Y7Co4InGe12 in P4/m, no. 83 by r2SCAN meta-GGA → electronic density of states at the Fermi level N(EF) 0.43 per eV per atom
VRuIrGa in F-43m, no. 216 by r2SCAN meta-GGA → electronic density of states at the Fermi level N(EF) 0.68 per eV per atom
C8H3ClN3OS4 in Pna21, no. 33 by r²SCAN+rVV10 → electronic density of states at the Fermi level N(EF) 0.14 per eV per atom
CaY5 in P-62m, no. 189 by r2SCAN meta-GGA → electronic density of states at the Fermi level N(EF) 0.67 per eV per atom